Simulation summary

[r2SCAN+rVV10] As1 Ca2 Cl3 Yb1 (space group P4/mmm, tetragonal): energy above hull = 8 meV/atom, cohesive energy = 4.28 eV/atom, density = 3.92 g/cm³, formation energy with spin-orbit coupling = -2.311 eV/atom
[r2SCAN] Cu11 Ga9 (space group P2/m, monoclinic): states at the Fermi level per eV per atom of its element (Cu 3d) = 0.073, states at the Fermi level per eV per atom of its element (Ga 4s) = 0.062, states at the Fermi level per eV per atom of its element (Ga 4p) = 0.25
[r2SCAN+SOC] Cu1 Pt1 Rh1 S4 (space group Imma, orthorhombic), p-type carriers (remark: The undoped crystal's own electrons and holes change the coefficient by 10 μV/K or more up to 10¹⁹ per cm³ at 600 K and up to 10²⁰ at 900 K, and the second set's often at heavier doping and lower temperature too. Those values, of which some even have their sign reversed, hang on the gap, and on giving electrons and holes the same relaxation time. r2SCAN usually makes a gap too narrow. HSE06 gives these bands a gap of 1.32 eV): Seebeck coefficient at 300 K (doping 1e+18 per cm³) = 767 μV/K, Seebeck coefficient at 300 K (doping 1e+19 per cm³) = 569 μV/K, Seebeck coefficient at 300 K (doping 1e+20 per cm³) = 371 μV/K, Seebeck coefficient at 300 K (doping 1e+21 per cm³) = 173 μV/K
[r2SCAN shifted to the HSE06 gap] Am1 Fr2 O3 (space group Cmc2₁, orthorhombic): theoretical onset above band gap = 0.00 eV, onset of direct absorption at 10 per μm = 2.68 eV, direct absorption at 589 nm = 3.4 per μm, efficiency of an ideal solar cell 0.5 μm thick by direct absorption = 18.6 %
[ensemble Monte Carlo (on r2SCAN's valleys corrected by HSE06)] Ag1 Cd2 In1 S4 (space group Pmn2₁, orthorhombic), bands: hse06, direction: fastest, kelvin: 300, field: 100, length: 50: mean velocity of electrons over their first 50 nm at 100 kV/cm = 2.75 10⁷ cm/s, electron mobility along the field by Monte Carlo = 650 cm²/(V s)
[r2SCAN with HSE06 band edges] Rh₂Sb contact to Ge (110) (remark: this method failed its lab check): electron barrier = 0.71 eV, hole barrier = -0.06 eV
[SevenNet-l3i5 (machine-learned potential)] As1 Au1 La1 (space group I4₁md, tetragonal): lowest optical phonon at the zone centre (negative if imaginary) = -40.41 cm⁻¹
[r2SCAN] Ga1 Ir2 La2 (space group C2/c, monoclinic): elastic constant (C44) = 24.8 GPa, elastic constant (C55) = 26.6 GPa, elastic constant (C66) = 25.0 GPa, elastic constant (C15) = -6.9 GPa, elastic constant (C25) = 7.5 GPa, elastic constant (C35) = 1.7 GPa